DFT results

Calculations on orthorhombic RuNiIr6 (Cmmm) (+1.2% (001) biaxial strain) with r2SCAN (remark: doubtful: the average over energy may be far from the value at the Fermi level itself, and can even change the other way) yield a DOS near EF (about ±0.2 eV) of 1.098 states/eV per atom.
Calculations on the theta-Ga2Cu(001) surface (P4/mmm) (11.5 Å slab) with v2-sregTM yield a DOS near EF (about ±0.2 eV) of 0.404 states/eV per atom.
With HSE06, we obtain for hexagonal Al5PdY3 (P-62m) a DOS near EF (about ±0.2 eV) of 0.243 states/eV per atom.
Calculations on trigonal Zr3S4Te2 (P3m1) with r2SCAN yield a DOS near EF (about ±0.2 eV) of 0.205 states/eV per atom.
With r2SCAN+rVV10, we obtain for tetragonal ordered Si2.5Ge0.5C2 (I-4m2) a DOS near EF (about ±0.2 eV) of 0.139 states/eV per atom.
With GAM, we obtain for orthorhombic Co5Ge3 (Cmmm) (+1.2% (010) biaxial strain) a DOS near EF (about ±0.2 eV) of 0.817 states/eV per atom, a near-EF spin polarization of -36.62 % and a maximum atom-resolved spin moment of 1.119 μ_B.
Calculations on hexagonal CuNiSr2P2 (P-6m2) with PBEsol yield a DOS near EF (about ±0.2 eV) of 0.386 states/eV per atom, a polycrystalline shear modulus in the Voigt-Reuss-Hill approximation of 48.01 GPa, an E_Hill of 120.2 GPa, an elastic stiffness c11 of 168.1 GPa, an elastic stiffness c12 of 62.89 GPa and an elastic stiffness c13 of 40.32 GPa.
Calculations on tetragonal MgZnSiAl2 (I4mm) with HSEsol yield a DOS near EF (about ±0.2 eV) of 0.268 states/eV per atom.
With r2SCAN, we obtain for cubic RuTiSrBaO6 (F-43m) (+4.5% uniaxial strain parallel to [111]) a DOS near EF (about ±0.2 eV) of 0.223 states/eV per atom, a near-EF spin polarization of -100 %, a maximum atom-resolved spin moment of 1.256 μ_B, a strain energy per atom of 19.31 meV per atom and a σ_uniaxial (tensile > 0) of 11.03 GPa.
With optPBE-vdW, we obtain for hexagonal tantalum heminitride (P-31m) a DOS near EF (about ±0.2 eV) of 0.359 states/eV per atom.
With PBEsol+SOC, we obtain for tetragonal Ag2BaAs2 (P4/mmm) a DOS near EF (about ±0.2 eV) of 0.395 states/eV per atom.
Calculations on trigonal FeTaTe2 (P3m1) with LDA yield a DOS near EF (about ±0.2 eV) of 0.722 states/eV per atom, an average band velocity magnitude at EF of 1.804 10⁵ m/s, a near-EF spin polarization of -30.87 % and a maximum atom-resolved spin moment of 0.410 μ_B.